{"compound": "AlY2Zn3", "space_group": "Fmmm", "method": "DFT (r2SCAN)", "formation energy [eV/atom]": -0.5}
{"compound": "Hf4OV2", "space_group": "Fd-3m", "method": "DFT (r2SCAN)", "formation energy [eV/atom]": -0.8}
{"compound": "F4HgRb2", "space_group": "Cmce", "method": "r2SCAN+rVV10", "formation energy [eV/atom]": -2.4}
{"compound": "NbPt2", "space_group": "I4/mmm", "method": "MACE-MPA-0 (machine-learned potential)", "formation energy [eV/atom]": -0.7}